Crystal & Symmetry & Method & Remark & Result \\
\hline
indium tribromide (InBr3) & C2/m & optB88-vdW & - & cell volume V (Z = 4) 489.7 Å³ \\
sursassite (Mn2Al3Si3O11(OH)3) & - & DFT (r2SCAN) & - & cell volume V 454.0 Å³; number of atoms in the cell 50 \\
Ru4Ni & Immm & r2SCAN+rVV10 & - & cell volume V (Z = 2) 129.0 Å³ \\
copper divanadate (Cu2V2O7) & Fdd2 & hybrid DFT (HSE06) & not the ground state & cell volume V 1147 Å³; number of atoms in the cell 88 \\
Cd3ZnS2Te2 & P3m1 & hybrid DFT (HSE06) & - & cell volume V 229.4 Å³; number of formula units Z 1 \\
Ge5Sn & P3m1 & DFT (r2SCAN) & - & cell volume V (Z = 1) 149.1 Å³; volume per atom 24.86 Å³ \\
TaMoN2 & R-3m & DFT (PBE) & - & cell volume V (hexagonal axes, 12 atoms) 126.3 Å³ \\
Sr2PbSnO & P4/mmm & SevenNet-l3i5 (machine-learned potential) & - & cell volume V 135.5 Å³; number of formula units Z 1 \\
Cs2HgF4 & I4/mmm & SevenNet-l3i5 (machine-learned potential) & - & cell volume V 331.0 Å³; number of atoms in the cell 14; volume per atom 23.64 Å³ \\
KPd3As4 & P6/mmm & DFT (PBE) & - & cell volume V (8 atoms) 214.8 Å³; volume per atom 26.85 Å³ \\
Ti3Au & P4/mmm & DFT (PBEsol) & - & cell volume V 66.00 Å³; number of formula units Z 1 \\
RuAl2 & I4/mmm & SG4 & - & cell volume V (Z = 2) 82.00 Å³ \\
V6GeAs & Pm-3 & DFT (r2SCAN) & - & cell volume V 105.2 Å³; number of formula units Z 1 \\
Hf3Ti2S10 & C2/m & rVV10 & - & cell volume V (30 atoms) 644.9 Å³; volume per atom 21.50 Å³ \\
Be4Se3S & Amm2 & B1WC & - & cell volume V 269.8 Å³; number of formula units Z 2 \\
FeW2O6 & Immm & DFT (r2SCAN) & - & cell volume V 421.6 Å³; number of formula units Z 4 \\
Ta3Pb & Cmcm & DFT (PBEsol) & - & cell volume V (Z = 4) 301.3 Å³ \\
ScNiSi & Pnma & DFT (PBE) & - & cell volume V (12 atoms) 179.7 Å³; volume per atom 14.98 Å³ \\
CuSn2P2 & R-3m & DFT (PBE) & - & cell volume V (hexagonal axes, 15 atoms) 306.6 Å³ \\
V4AlSnC2 & P-6m2 & DFT (r2SCAN) & - & cell volume V 100.6 Å³; number of atoms in the cell 8 \\
BiAl3Te3 & Cm & r2SCAN+rVV10 & - & cell volume V (14 atoms) 439.6 Å³; volume per atom 31.40 Å³ \\
LuInP2O8 & I-4m2 & DFT (r2SCAN) & - & cell volume V 270.3 Å³; number of formula units Z 2 \\
CoNiB & Fmmm & DFT (r2SCAN) & - & cell volume V (Z = 8) 206.2 Å³ \\
Sb4Te3Se3 & Cm & rev-vdW-DF2 & - & cell volume V 603.4 Å³; number of formula units Z 2 \\